Within r2SCAN+rVV10, CaBi2(021) surface (Cmcm, orthorhombic) is found to have a workfunction of 4.19 eV. The (01-15) surface of Ta2Be3Zn (R-3m) was studied in r2SCAN+rVV10, where its workfunction equals 4.37 eV. Hf2IrAl3(01-15) surface (R-3m, rhombohedral) was studied in r²SCAN, where its workfunction equals 4.07 eV. ε-Au3In(001) surface (5.1 Å film) was studied in r2SCAN+SOC, where its workfunction equals 4.76 eV. BaZn2Si2(103) surface (I4/mmm, tetragonal) (Zn termination above Si) was studied in r²SCAN, where its workfunction equals 3.52 eV. La5NS4(110) surface (I4/mmm, tetragonal) (8.6 Å film) was studied in r²SCAN, where its workfunction equals 1.99 eV. PuIr2Si2(100) surface (P4/nmm, tetragonal) (PuIr2Si2 termination above PuIr2Si2) was studied in r²SCAN, where its workfunction equals 4.21 eV. The (01-12) surface of Sc2CuAl3 (R-3m) was studied in r²SCAN, where its workfunction equals 3.83 eV. Within HSE12s, the (11-20) surface of Hf4C2AsTe (P-6m2) (6.9 Å film) is found to have a workfunction of 3.96 eV. alpha-diniobium carbide(211) surface (Pnma, orthorhombic) was studied in r²SCAN, where its workfunction equals 4.31 eV. Within r2SCAN+rVV10+SOC, VHfNbC3(11-20) surface (P3m1, trigonal) (6.2 Å film) is found to have a workfunction of 3.77 eV. Within r²SCAN, L21 Cu2MnAl(111) surface (half a layer of Cu termination above Mn) is found to have a workfunction of 3.92 eV. ThPtIn(10-10) surface (P-62m, hexagonal) (ThPtIn termination above In) was studied in r²SCAN, where its workfunction equals 3.68 eV. Within r²SCAN, 2H Cu3Al martensite(010) surface (half a layer of CuAl termination above 2 Cu) is found to have a workfunction of 4.55 eV. Zr6CON(001) surface (P42nm, tetragonal) (Zr2O termination above Zr2C) was studied in r²SCAN, where its workfunction equals 3.09 eV. Y4Ga2O(100) surface (I4/mmm, tetragonal) (4.5 Å film) was studied in BEEF-vdW (remark: doubtful: the cells may differ in a second way, such as a distortion that only some of them made, so their differences needn't come from the stated change), where its workfunction equals 2.88 eV. Within r²SCAN, Ni3Cu(10-14) surface (R-3m, rhombohedral) (Ni3Cu termination above Ni3Cu) is found to have a workfunction of 4.87 eV. Within r²SCAN, CrNb3S6(10-11) surface (P6322, hexagonal) (S termination above S, Nb, S, S, Nb, S, S, Nb, S and Cr) is found to have a workfunction of 5.04 eV. Within r²SCAN, Fe3Al5(110) surface (P4/mmm, tetragonal) (6.2 Å film) (remark: doubtful) is found to have a workfunction of 4.51 eV. Ca3Ga2Ge2(100) surface (Immm, orthorhombic) (10.1 Å film) was studied in GGA-PBEsol, where its workfunction equals 3.79 eV. A (010) film of AgCo2NiF8 (about 10 Å thick (on the ordered crystal's own axes), with Cl for the outermost F) was studied in HSE, where its workfunction equals 6.71 eV. Within r2SCAN+rVV10, KSn4Te5(101) surface (C2/m, monoclinic) is found to have a workfunction of 4.32 eV. HfZrGa2(110) surface (I41md, tetragonal) (8.1 Å film) was studied in TM, where its workfunction equals 4.39 eV. Au8InSn2(100) surface (C2/m, monoclinic) (22.1 Å film) was studied in HSE, where its workfunction equals 4.53 eV.